First-principles data

Task: estimate the DFT (r2SCAN) result for Zn3S2Te (Imm2).
Answer: electron effective mass 0.16 m_e

Q: What does DFT (r2SCAN) give for La6Ru2Ir (C2/m, no. 12)?
A: The field gradient Vzz (Ru) is 12.5 ×10²¹ V/m², the field gradient's asymmetry (Ru) is 0.20, the quadrupole coupling size (Ru) is 139 MHz and the highest NQR line (Ru) is 41.2 MHz.

Q: What does WC give for Li7O2Cl3 (I4/mmm, no. 139)?
A: The formation energy is -1.93 eV/atom.

Task: estimate the DFT (PBEsol) result for NbW2RuC4 (Cmm2, no. 35) (remark: without LO-TO splitting).
Answer: highest zone-center phonon 697 cm-1

Task: estimate the DFT (r2SCAN) result for CuInTe2 (Pmn21, no. 31) (+1.5% biaxial strain parallel to (001)).
Answer: lattice constant a 4.492 Å, lattice constant b 9.004 Å, lattice constant c 6.095 Å, density 5.840 g/cm³, mean distance to the nearest neighbour 2.647 Å and shortest distance from Cu to its first shell of neighbours 2.587 Å
Experiment gives unstrained CuInTe2 (chalcopyrite, I-42d) a density of 6.02 g/cm³.

Task: estimate the r2SCAN+U result for K4NpO2(SO4)2Cl (P2/c, no. 13).
Answer: magnetisation 0.073 T

Task: estimate the r2SCAN+rVV10 shifted to the HSE06 gap result for K2OsBr4Cl2 (C2/m).
Answer: refractive index at long wavelengths 2.03, electronic permittivity 4.12, refractive index at 589 nm 2.20, birefringence at long wavelengths 0.029, birefringence at 589 nm 0.118 and onset of direct absorption at 1 per μm 2.64 eV

Q: What does hybrid DFT (HSE06) give for CaYPt2 (P4/mmm, no. 123)?
A: The lowest optical phonon at the zone centre (negative if imaginary) is 70.18 cm⁻¹.